Computed values

Calculations on a Sb(Se) center in Hf1 Se3 (No. 11) (2e site (0.61, 0.25, 0.83)) with r2SCAN+rVV10 with HSE06 band edges yield a transition level above valence band (+2/+1) of 0.13 eV, a transition level below conduction band (+2/+1) of 0.82 eV, a transition level above valence band (+1/0) of 0.33 eV, a transition level below conduction band (+1/0) of 0.61 eV, a transition level above valence band (0/-1) of 0.75 eV and a transition level below conduction band (0/-1) of 0.19 eV.
With the RPA on formation and cohesion (on r2SCAN's orbitals), we obtain for As1 Mg2 N3 (No. 36) (remark: from grey As) a formation energy by the RPA of -0.66 eV per atom.
With r2SCAN, we obtain for La1 Rh1 Te1 (No. 156) a states at the Fermi level of 0.26 per eV per atom.
With HSE06, we obtain for Ag1 Cs1 F2 (No. 63) a computed least direct gap of 3.91 eV and a computed band gap with spin-orbit coupling of 3.17 eV.
With r2SCAN, we obtain for Al4 Ir1 La2 Pd3 (No. 115) a mean Bader charge (La) of 1.57 e, a mean Bader charge (Ir) of -2.43 e, a mean Bader charge (Pd) of -2.24 e and a mean Bader charge (Al) of 1.50 e.
Calculations on In2 O8 Sn1 Te1 (No. 65) with r2SCAN yield a static permittivity of 11.8.
With r2SCAN, we obtain for Ga1 Pt6 Zn1 (No. 123) a mean Bader charge (Pt) of -0.30 e, a mean Bader charge (Zn) of 0.81 e and a mean Bader charge (Ga) of 1.00 e.
With HSE06, we obtain for Nb1 Ta2 V1 (No. 225) a density of states within about 0.2 eV of the Fermi level of 1.206 states/eV per atom and a mean Fermi velocity of 5.556 10⁵ m/s.
Calculations on Cs1 F6 Ga1 Sn1 (No. 1) (uniaxially strained by -3.6% along [001]) with r2SCAN (remark: doubtful) yield a volume of 17.8 Å³ per atom.
Calculations on C1 In2 La4 (No. 141) with r2SCAN yield a volume of 29.1 Å³ per atom.
Calculations on 4H-SiC(0001) contacted by PtCoO2 with r2SCAN yield an interface energy of -4.47 J/m².
Calculations on Cd1 S2 Se2 Zn3 (No. 156) with r2SCAN yield an energy of formation of -0.87 eV per atom.